DFT results

Compound & Space group & Theory & Remark & Net moment per formula unit [μB] \\
\hline
CrP4 & C2/c & r2SCAN+rVV10 & in its own antiferromagnetic order & 0.00 \\
rhombohedral CaLa$_2$O$_6$Ti & R$\bar{3}$, no. 148 & DFT (r2SCAN) & - & 0.00 \\